Compound & Symmetry & Method & Result \\
\hline
In$_8$CoY$_2$ & P4/mmm & r2SCAN meta-GGA & second-order elastic constant C$_{11}$ 118 GPa; second-order elastic constant C$_{12}$ 38.6 GPa; second-order elastic constant C$_{13}$ 39.4 GPa; second-order elastic constant C$_{33}$ 117 GPa; second-order elastic constant C$_{44}$ 30.5 GPa; second-order elastic constant C$_{66}$ 39.6 GPa \\
TiSi$_2$(010) (Cmcm) grown on orthorhombic NbB(010) & - & r2SCAN+rVV10 & W$_{sep}$ 4.37 J/m^2; minimum interfacial distance 2.57 Å \\